DFT results

r2SCAN+rVV10 predicts that the (101) face of Ba7Bi3O2 in I4/mmm, tetragonal (terminated by half a plane of Ba, with BaO beneath) has a specific surface energy of 0.58 J/m^2.
r2SCAN meta-GGA predicts that the (100) face of OsSi2 in C2/m, monoclinic has a specific surface energy of 1.91 J/m^2.
r2SCAN+rVV10 gives the (100) face of Cd4SiAs4 in I41/amd, tetragonal a specific surface energy of 0.48 J/m^2.
r2SCAN meta-GGA predicts that the (100) face of GeMoO4 in I41md, tetragonal (O-terminated, with GeMoO2 beneath) has a specific surface energy of 1.07 J/m^2.
r2SCAN+rVV10 gives the (102) face of Dy3TlS in Pnma, orthorhombic a specific surface energy of 1.32 J/m^2.
SOGGA gives the (010) face of Au5Ag in Cmmm, orthorhombic (12.4 Å slab) (remark: doubtful: it includes the strain energy of another functional's geometry) a specific surface energy of 1.29 J/m^2.
r2SCAN meta-GGA predicts that the (110) surface of TiTaN in Pnma (ending in Ta over TiN) has a specific surface energy of 2.63 J/m^2.
r2SCAN meta-GGA predicts that the (40-1) face of Nd2Ta2O7Cl2 in C2/m, monoclinic (Cl-terminated, with O beneath) has a specific surface energy of 0.86 J/m^2.
r2SCAN meta-GGA gives the (210) face of Co2Ge in Pnma, orthorhombic a specific surface energy of 1.41 J/m^2.
r2SCAN meta-GGA gives the (11-20) face of IrB in P-6m2, hexagonal a specific surface energy of 2.28 J/m^2.
r2SCAN meta-GGA gives the (111) face of PdHf7O16 in Cc, monoclinic (remark: may be polar) a specific surface energy of 1.72 J/m^2.
r2SCAN+rVV10 gives the (11-20) surface of MgTi5 in P-6m2 (4.4 Å film) (remark: doubtful: it includes the strain energy of another functional's geometry) a specific surface energy of 1.93 J/m^2.
DFT (PBEsol) gives the (100) face of LuCoC in P21/c, monoclinic (spin polarization neglected) a specific surface energy of 1.30 J/m^2.
r2SCAN meta-GGA gives the (101) surface of Tl3InSb2Te2Se4 in P2/m a specific surface energy of 0.21 J/m^2.
r2SCAN meta-GGA gives the (01-14) surface of NaYCd2S4 in P-3m1 a specific surface energy of 0.55 J/m^2.
DFT (PBEsol) gives the (100) face of Sr2MnO3Cl in P4/nmm, tetragonal (5.8 Å slab) a specific surface energy of 0.91 J/m^2.